formula, space group, theory, remark, result
Zr2AlSi2, Immm, MACE-MPA-0 (machine-learned potential), -, conventional cell volume 169.6 Å³; number of atoms in the cell 10
Mg2GeO4, P-3m1, r²SCAN+D3(BJ), -, unit cell volume 151.8 Å³; number of atoms in the cell 14
CdV2O6, C2/m, r²SCAN+U, -, unit cell volume (Z = 2) 245.2 Å³
Y2PdTe, R-3m, DFT-PBEsol, -, "volume of the unit cell (hexagonal axes, 12 atoms) 312.6 Å³"
rutile-type ZrO2, -, DFT-r2SCAN, -, unit cell volume (6 atoms) 77.16 Å³
Cu3O4, Fd-3m, DFT-PBE, -, conventional cell volume (56 atoms) 577.4 Å³; volume per atom 10.31 Å³
ZrHg3, Pm-3m, PET-OMAD-S (machine-learned potential), -, cell volume V (4 atoms) 82.70 Å³
TaNbRu4Rh2, P4/mmm, BEEF-vdW, -, unit-cell volume 119.1 Å³; number of formula units Z 1; volume per atom 14.88 Å³
BaTa2O6, P4/mmm, DFT-r2SCAN, -, volume of the conventional unit cell 127.5 Å³; number of atoms in the cell 9
Fe2MnAl, I4mm, DFT-r2SCAN, -, cell volume V 101.2 Å³; number of formula units Z 2
Co3Ni, Pm-3m, DFT-r2SCAN, -, cell volume (4 atoms) 42.80 Å³; volume per atom 10.70 Å³
PbIBr, R-3m, r²SCAN+rVV10, -, "conventional cell volume (hexagonal axes, 18 atoms) 697.0 Å³"
Na2ZrMoO6, R3, DFT-PBE, -, "conventional cell volume (hexagonal axes, Z = 3) 379.5 Å³"
SnPtS2Se2, C2/m, PET-OMat-S+D3(BJ) (machine-learned potential), doubtful: it relaxed to a cell whose proportions differ from the given one's by over 8%, volume of the unit cell 507.1 Å³; number of atoms in the cell 24
AgCd2InS4, I-42m, DFT (LDA), -, conventional cell volume (Z = 2) 373.9 Å³
antiperovskite Co3SnC, Pm-3m, DFT-r2SCAN, -, unit cell volume (Z = 1) 55.95 Å³; volume per atom 11.19 Å³
B1 ScS, -, r²SCAN+rVV10, -, cell volume 140.0 Å³; number of formula units Z 4; volume per atom 17.50 Å³
orthorhombic CdP2, -, MACE-MPA-0 (machine-learned potential), -, unit cell volume (Z = 4) 283.8 Å³
P-phase NaNbO3, Pbcm, DFT-r2SCAN, -, cell volume 474.4 Å³; number of atoms in the cell 40
Nb8Re, I4/mmm, DFT-PBEsol, -, volume of the conventional unit cell (18 atoms) 307.6 Å³
BaPt2Au, P63/mmc, DFT-r2SCAN, -, unit-cell volume 203.5 Å³; number of formula units Z 2
InPO4, I41/amd, DFT-PBEsol, -, cell volume V (24 atoms) 265.7 Å³
Ge2ICl7, Cm, rev-vdW-DF2, -, cell volume V 634.2 Å³; number of atoms in the cell 20; volume per atom 31.71 Å³
Hf2Ni2SiGe3, Amm2, DFT-r2SCAN, -, conventional cell volume 245.5 Å³; number of atoms in the cell 16; volume per atom 15.35 Å³
WRu5Al4, P4/mmm, SevenNet-l3i5 (machine-learned potential), -, unit cell volume 140.1 Å³; number of formula units Z 1
Na2AuBi, Cmcm, r²SCAN+rVV10, -, unit-cell volume 417.3 Å³; number of atoms in the cell 16; volume per atom 26.08 Å³
BaIrRhC2, I-4m2, DFT-PBEsol, -, volume of the conventional unit cell 157.0 Å³; number of atoms in the cell 10
orthorhombic GdMnO3, -, r²SCAN+D4, -, volume of the unit cell (Z = 4) 230.0 Å³
Na2LiAlF6, C2/c, r²SCAN+rVV10, -, unit cell volume (Z = 12) 1380 Å³; volume per atom 11.50 Å³
Nb2CSi, Pmc21, DFT-PBEsol, -, unit cell volume (8 atoms) 109.8 Å³; volume per atom 13.73 Å³
NbHSe2, P63/mmc, vdW-DF-cx, -, cell volume (Z = 2) 132.5 Å³
SrPt5P3, Cmcm, DFT-r2SCAN, -, unit cell volume 625.7 Å³; number of formula units Z 4; volume per atom 17.38 Å³